Computed values

DFT-PBEsol gives ZnGeN2 (zinc germanium nitride) (R-3m) (-1.2% biaxial strain in the (0001) plane) a c13 of 103.7 GPa, a c33 of 448.9 GPa, a c44 of 59.07 GPa, an E_strained − E_unstrained of 5.198 meV/atom, a direction-averaged in-plane stress σ_ip (positive for tension) of -6.710 GPa and a Hill-averaged Poisson ratio of 0.297.
DFT-r2SCAN gives K3RhO4 (I-42m) a formation energy from the elements of -1.19 eV per atom.
DFT (LDA) gives a sheet of GeCrTe3 (R-3) (1 layer) a cleavage energy E_cl of 0.21 J m⁻².
DFT-PBEsol predicts that W3Ni (Pm-3m) (remark: without LO-TO splitting) has a top zone-centre optical mode of 227 1/cm.